- Rb$_{5}$AgO$_{2}$(CO$_{3}$) (Pmm2): r²SCAN+rVV10 valence-band separation E$_{v1}$ − E$_{v2}$ 0.08 eV
- Pb$_{3}$SnBr$_{6}$Cl$_{2}$ (C2/m): r²SCAN+rVV10 valence-band separation E$_{v1}$ − E$_{v2}$ 0.75 eV
- C$_{8}$H$_{8}$B$_{2}$F$_{4}$ (P2$_{1}$/c): r²SCAN+rVV10 valence-band separation E$_{v1}$ − E$_{v2}$ 0.00 eV
- Cs$_{6}$H$_{4}$S (Cmcm): r²SCAN+rVV10 valence-band separation E$_{v1}$ − E$_{v2}$ 0.00 eV
- Ag$_{2}$HgSiS$_{4}$ (Pmn2$_{1}$): r2SCAN meta-GGA valence-band separation E$_{v1}$ − E$_{v2}$ 0.15 eV
- CaPmCuSe$_{3}$ (P2$_{1}$/m): r²SCAN+rVV10 valence-band separation E$_{v1}$ − E$_{v2}$ 0.18 eV
- ordered CdTe$_{0.5}$Se$_{0.5}$ (P3m1): r²SCAN+rVV10 valence-band separation E$_{v1}$ − E$_{v2}$ 0.00 eV
- C$_{12}$H$_{9}$Cl$_{3}$INO (P$\bar{1}$): r²SCAN+rVV10 valence-band separation E$_{v1}$ − E$_{v2}$ 0.17 eV
- Ra$_{2}$SmBiO$_{6}$ (Fm$\bar{3}$m): r2SCAN meta-GGA valence-band separation E$_{v1}$ − E$_{v2}$ 0.00 eV
- Rb$_{2}$HfH$_{6}$ (Ama2): r2SCAN meta-GGA valence-band separation E$_{v1}$ − E$_{v2}$ 0.20 eV
- Sm$_{4}$N$_{2}$S$_{3}$ (C2/m): r2SCAN meta-GGA valence-band separation E$_{v1}$ − E$_{v2}$ 0.71 eV
- C$_{18}$H$_{9}$BO$_{3}$ (C2/c): r²SCAN+rVV10 valence-band separation E$_{v1}$ − E$_{v2}$ 0.00 eV
- CsAuSnSe$_{3}$ (C2/m): r²SCAN+rVV10 valence-band separation E$_{v1}$ − E$_{v2}$ 0.04 eV
- C$_{7}$H$_{6}$ClNO$_{4}$S (P$\bar{1}$): r²SCAN+rVV10 valence-band separation E$_{v1}$ − E$_{v2}$ 0.11 eV
- YSi$_{4}$B$_{18}$C (C2/m): r2SCAN meta-GGA valence-band separation E$_{v1}$ − E$_{v2}$ 0.00 eV
- C$_{10}$H$_{12}$F$_{6}$NO$_{2}$P (P$\bar{1}$): r²SCAN+rVV10 valence-band separation E$_{v1}$ − E$_{v2}$ 0.17 eV